compound, space group, functional, remark, cell volume V [Å³], number of atoms in the cell
LaNiSi, No. 14, DFT-r2SCAN, -, 241.6, 12
Y₂Au₂SO₃, No. 6, SevenNet-0 (machine-learned potential), doubtful: it relaxed to a cell whose proportions differ from the given one's by over 8%, 153.5, 8